According to HSE06, substitutional scandium on the zirconium site paired with substitutional silicon on the zirconium site in monoclinic ZrO2 (P21/c, No. 14) has an acceptor ionization energy (0/−) of 0.87 eV and a (0/−) defect level below the bottom of the conduction band of 4.33 eV.